DFT results

MgCoSn (space group Pnma, No. 62)
functional: r2SCAN meta-GGA
energy above hull: 87 meV/atom
cohesive energy: 3.28 eV/atom
states at Fermi level: 0.28 per eV per atom
unenhanced Sommerfeld coefficient: 2.01 mJ/(mol K²)
density: 6.00 g/cm³
formation energy with spin-orbit coupling: -0.044 eV/atom